## Mn4MoTi5 (P4/mmm, tetragonal)
r²SCAN results
hull distance: 21 meV/atom
E_coh: 4.30 eV/atom
electronic density of states at the Fermi level N(EF): 1.19 per eV per atom
band value of the electronic specific heat coefficient: 28.0 mJ/(mol K²)
density: 6.11 g cm⁻³

## AlTaPt2 (P4/mmm, tetragonal)
r²SCAN results
hull distance: 60 meV/atom
E_coh: 6.57 eV/atom
electronic density of states at the Fermi level N(EF): 0.58 per eV per atom
band value of the electronic specific heat coefficient: 5.44 mJ/(mol K²)
density: 16.31 g cm⁻³
formation energy with SOC: -0.820 eV/atom